First-principles data

crystal  symmetry  method  result
MoSSe on Mo0.75W0.25Se2  -  r2SCAN+rVV10 with HSE06 band edges  conduction-band edge of MoSSe above that of Mo0.75W0.25Se2 0.0908 eV
tetragonal Rb2K4Co2O5 (rubidium potassium cobalt oxide)  P42/mnm  r2SCAN+U  formation energy relative to the convex hull 0.0 meV atom⁻¹; density 3.32 g cm⁻³